Zr3Ni6Zn2 (No. 229) by r²SCAN → energy above hull 13 meV/atom, cohesive energy 4.78 eV/atom, states at Fermi level 0.57 per eV per atom, unenhanced Sommerfeld coefficient 14.7 mJ/(mol K²), density 8.13 g/cm³
TaRu3 (P63/mmc) by PBEsol+DMFT → electronic heat capacity coefficient γ 14.216 mJ/(mol K²)
Sr2TiPt4Ge3 (No. 115) by r²SCAN → energy above hull 90 meV/atom, cohesive energy 5.13 eV/atom, states at Fermi level 0.46 per eV per atom, unenhanced Sommerfeld coefficient 10.8 mJ/(mol K²), density 10.27 g/cm³, formation energy with spin-orbit coupling -0.853 eV/atom
MgSnN2 (No. 166) by r²SCAN, harmonic, at constant volume → harmonic heat capacity at 298 K by r2SCAN 76.4 J/(mol K)